corundum (aluminum oxide), yttrium–magnesium complex (Y_Al–Mg_Al) by HSE06 => binding energy for Fermi energy at the valence band edge (energy cost of separating the pair) 0.22 eV, binding energy for Fermi energy at mid-gap (energy cost of separating the pair) 0.02 eV, binding energy for Fermi energy at the conduction band edge (energy cost of separating the pair) 0.02 eV, binding energy for neutral pair from neutral constituents (energy cost of separating the pair) 0.42 eV
monoclinic Si₃As(001) surface in C2/m, monoclinic by r²SCAN => surface formation energy 0.72 J/m2
Si₀.₀₅As₀.₂₆S₀.₆₉ glass by HSE06 (remark: a learned potential made the glass) => theoretical electronic band gap ignoring tail states 2.963 eV
tetragonal MgCdZn₂Te₄ in I-42m, tetragonal, hole transport by HSE06 with spin–orbit coupling => Seebeck coefficient S at T = 900 K and doping concentration 1e+18 cm⁻³ 636 uV/K, Seebeck coefficient S at T = 900 K and doping concentration 1e+19 cm⁻³ 438 uV/K, Seebeck coefficient S at T = 900 K and doping concentration 1e+20 cm⁻³ 248 uV/K, Seebeck coefficient S at T = 900 K and doping concentration 1e+21 cm⁻³ 97 uV/K